DFT-HSE06 gives scheelite-type SrZnF4 a unit cell volume (Z = 4) of 354.5 Å³ and a volume per atom of 14.77 Å³.
PET-OMat-S (machine-learned potential) predicts that CuScBiCrO6 [Cm] has a unit cell volume (Z = 2) of 238.8 Å³.